## α-tin monosulfide
rev-vdW-DF2 results
cell volume V: 196.8 Å³
number of atoms in the cell: 8

## K2CdGeSe4 (I-4, #82)
r2SCAN+SOC results
cell volume V (Z = 2): 492.0 Å³

## SnGe2O6 (P-31m, #162)
MACE-MPA-0 (machine-learned potential) results
cell volume V (9 atoms): 94.76 Å³

## In3Al2P5 (R3m)
GFN1-xTB (tight binding) results
cell volume V (hexagonal axes): 733.3 Å³
number of formula units Z: 3
volume per atom: 24.44 Å³

## CsCl-type CoBe
PBE results
cell volume V (2 atoms): 17.42 Å³

## Ti2ZnN (Cmcm)
r2SCAN results
cell volume V (Z = 4): 201.3 Å³
volume per atom: 12.58 Å³

## ordered MnSe0.5Te0.5 (P3m1, #156)
PBE results
remark: not the ground state
cell volume V (4 atoms): 116.5 Å³

## Cu2VS4 (P-42m, #111)
SCAN+rVV10 results
cell volume V: 141.3 Å³
number of formula units Z: 1